orthorhombic Ba2ScGaO5 (Imma) / DFT-r2SCAN / Cv(50 K): 39.6 J/(mol K) / Cv(100 K): 95.4 J/(mol K) / Cv(200 K): 158.4 J/(mol K) / Cv(298 K): 186.3 J/(mol K) / Cv(600 K): 212.4 J/(mol K) / Cv(1000 K): 219.6 J/(mol K)
a-Si-Sr-O (cation ratio Si:Sr = 93:7) / r2SCAN+rVV10 (remark: a learned potential made the glass; the cells have voids) / phonon entropy Sph (T = 300 K): 1.77 k_B per atom / zero point energy EZP: 102 meV/atom